First-principles data

Ce2Ni2Zn (Immm) was studied in DFT (r2SCAN), where its total magnetic moment equals 0.00 μB/formula unit.

cubic ThAs (Fm-3m, no. 225) was studied in DFT (r2SCAN), where its total magnetic moment equals 0.00 μB/formula unit.

Within r²SCAN+rVV10, tetragonal Co5B2P (I4/mcm, no. 140) is found to have a total magnetic moment of 5.59 μB/formula unit.

monoclinic CrZr2S4 (C2/m, no. 12) was studied in DFT (r2SCAN), where its total magnetic moment equals 0.00 μB/formula unit.

orthorhombic Cu3TeI (Pmm2, no. 25) was studied in r²SCAN+rVV10, where its total magnetic moment equals 0.00 μB/formula unit.

Within PBE+U, Eu2YCo (Pnma) (remark: another spin order may be lower) is found to have a total magnetic moment of 14.62 μB/formula unit.

Dy3BiGe3S12 (Cc) was studied in DFT (r2SCAN) (remark: 4f moments left out), where its total magnetic moment equals 0.00 μB/formula unit.

Within DFT (r2SCAN), Mn6Ni16As7 (Fm-3m) (remark: the magnetic order is undecided) is found to have a total magnetic moment of 25.78 μB/formula unit.

Within r²SCAN+rVV10, hexagonal K4Ra2SnAs4 (P61, no. 169) is found to have a total magnetic moment of 0.00 μB/formula unit.

tetragonal Mg2MnAl2 (I4/mmm, no. 139) was studied in DFT (r2SCAN), where its total magnetic moment equals 3.37 μB/formula unit.

Within DFT (r2SCAN), orthorhombic OsSbAs (Pmn21, no. 31) is found to have a total magnetic moment of 0.00 μB/formula unit.

orthorhombic Co2Ni (Cmcm, no. 63) was studied in DFT (r2SCAN), where its total magnetic moment equals 4.30 μB/formula unit.

Within r²SCAN+rVV10, LiV2F7 (C2221) (remark: the magnetic order is undecided) is found to have a total magnetic moment of 4.0 μB/formula unit.

Within DFT (r2SCAN), orthorhombic ThRu2Ga2 (Fddd, no. 70) is found to have a total magnetic moment of 0.00 μB/formula unit.

rhombohedral AlSe (R3m, no. 160) was studied in HSE06+D3, where its total magnetic moment equals 0.00 μB/formula unit.

Within DFT (r2SCAN), Ca2MgP2 (Ibam) is found to have a total magnetic moment of 0.00 μB/formula unit.

Within hybrid DFT (HSE06), tetragonal FeTiSbO6 (P42nm, no. 102) is found to have a total magnetic moment of 0.00 μB/formula unit.

tetragonal FeIr2Al3 (P4/mmm, no. 123) was studied in MS0, where its total magnetic moment equals 0.00 μB/formula unit.

Within DFT-PBEsol, orthorhombic Hf2ZrVN4 (Cmmm, no. 65) (remark: another spin order may be lower) is found to have a total magnetic moment of 0.96 μB/formula unit.

monoclinic SrTiF5 (C2/c, no. 15) was studied in DFT-PBEsol (remark: other calculations of this phase find no net moment), where its total magnetic moment equals 1.00 μB/formula unit.

Within r²SCAN+rVV10, Ag2InBSe4 (I-4) is found to have a total magnetic moment of 0.00 μB/formula unit.

trigonal BaMgTi2O6 (P-31m, no. 162) was studied in DFT (r2SCAN), where its total magnetic moment equals 0.00 μB/formula unit.

monoclinic Fe2VSe4 (Cm, no. 8) was studied in DFT (r2SCAN), where its total magnetic moment equals 0.00 μB/formula unit.

Within DFT (r2SCAN), hexagonal RbSc(SeO3)2 (P63mc, no. 186) is found to have a total magnetic moment of 0.00 μB/formula unit.

Within hybrid DFT (HSE06), AgPb4V3O12 (P63) is found to have a total magnetic moment of 0.00 μB/formula unit.

trigonal CeCuPH (P-3m1, no. 164) was studied in DFT (r2SCAN), where its total magnetic moment equals 0.00 μB/formula unit.

Within DFT (r2SCAN), NaTaS2 (P63mc) is found to have a total magnetic moment of 0.00 μB/formula unit.

Within DFT (r2SCAN), orthorhombic ScRuSn2 (Cmcm, no. 63) is found to have a total magnetic moment of 0.00 μB/formula unit.

Within DFT (r2SCAN), V2WRu9 (R3m) is found to have a total magnetic moment of 0.00 μB/formula unit.

Within DFT (r2SCAN), monoclinic Ti2ON2 (C2/c, no. 15) is found to have a total magnetic moment of 0.00 μB/formula unit.

VF3 (Pm-3m) was studied in LDA+U, where its total magnetic moment equals 2.0 μB/formula unit.

monoclinic Cr3Te2Se2 (C2/m, no. 12) was studied in DFT-PBE, where its total magnetic moment equals 0.00 μB/formula unit.